crystal; symmetry; theory; result
tetragonal Na₂GaBSe₄; I4̄; r2SCAN; "minimum B–Se interatomic distance 2.08 Å; minimum Ga–Se interatomic distance 2.42 Å; minimum Na–Se interatomic distance 2.81 Å"
triclinic C₁₄H₈Cl₃N₃O₅Pb; P1̄; r2SCAN+rVV10; minimum Pb–O interatomic distance 2.42 Å